[SCAN] hexagonal Ba4Ge3S9Cl2 in P63: unit cell volume (Z = 2) = 1023 Å³
[r2SCAN+rVV10+SOC] SrPb2Te3 in Immm: unit cell volume (12 atoms) = 422.5 Å³